| Formula | Symmetry | System | Method | Cell volume per atom [Å³/atom] |
|---|---|---|---|---|
| CaRuPtSi2 | I-4m2 | - | r²SCAN+rVV10 | 16.8 |
| Sr3PdCu3 | C2/m | - | r²SCAN | 25.7 |
| Sr2La2HgZnTl2 | P-4m2 | - | r²SCAN | 30.8 |
| Sr2SF2 | P-3m1 | - | r²SCAN | 20.7 |
| Rb2BaThTe4 | P2/m | - | GGA-PBEsol | 41.4 |
| Ba2SrZn9 | R-3m | - | r²SCAN | 22.4 |
| cubic double perovskite strontium aluminum niobate | - | -0.5% equibiaxial strain in (110) | LDA | 11.4 |
| Y3ScZn2 | P4/mmm | - | r²SCAN | 25.0 |
| Mg4ZnO5 | R-3m | - | r²SCAN | 9.4 |
| Zr3Ga | Pmmn | - | r²SCAN+SOC | 20.9 |
| NaTaS2 | P-6m2 | - | r²SCAN | 17.8 |
| CeCmV2O8 | I-4m2 | - | r²SCAN+U | 14.5 |